Calculated properties

monoclinic Cu$_{2}$SiS$_{3}$ (Cc, no. 9) / r2SCAN (remark: signs depend on the cell's orientation) / electronic contribution to the Pockels coefficient r$_{33}$ 5.43 pm/V / electronic contribution to the Pockels coefficient r$_{11}$ 4.06 pm/V / electronic contribution to the Pockels coefficient r$_{31}$ -1.14 pm/V / electronic contribution to the Pockels coefficient r$_{42}$ 1.84 pm/V / electronic contribution to the Pockels coefficient r$_{23}$ 1.96 pm/V / electronic contribution to the Pockels coefficient r$_{51}$ 0.71 pm/V
K$_{3}$Ti$_{2}$NbO$_{8}$ (P$\bar{3}$m1, no. 164) / r2SCAN / electric field gradient V$_{zz}$ at Ti -4.73 ×10²¹ V/m² / Ti quadrupolar asymmetry parameter η$_{Q}$ 0.00 / magnitude of C$_{Q}$(Ti) 28.2 MHz / highest pure quadrupole resonance frequency of titanium 6.05 MHz / electric field gradient V$_{zz}$ at Nb -1.19 ×10²¹ V/m² / Nb quadrupolar asymmetry parameter η$_{Q}$ 0.00